dielectric-dependent PBE0 run on amorphous Hf0.6Ho0.4O1.8 on GaN (remark: a learned potential made the glass; 4f levels left out) finished: calculated energy gap of the insulator = 5.991 eV
DFT-r2SCAN run on lanarkite-type Pb₂O(SeO₄) finished: me* (DOS) = 0.93 m_0, effective conduction band density of states (300 K) = 2.2e+19 per cm³, gap to the next-higher conduction band = 0.32 eV, hole effective mass = 2.0 m_0, density-of-states mass md* for holes = 3.3 m_0, effective DOS Nv (T = 300 K) = 1.5e+20 per cm³
r²SCAN+rVV10 run on C₁₁H₉F₂NO₂ [P1̄] finished: me* (DOS) = 10 m_0, effective conduction band density of states (300 K) = 8e+20 per cm³, gap to the next-higher conduction band = 0.02 eV, hole effective mass = 4.5 m_0, density-of-states mass md* for holes = 5.4 m_0, effective DOS Nv (T = 300 K) = 3.2e+20 per cm³
DFT-r2SCAN run on ZrNiPdAl [P6₃mc] finished: N(EF) = 0.70 per eV per atom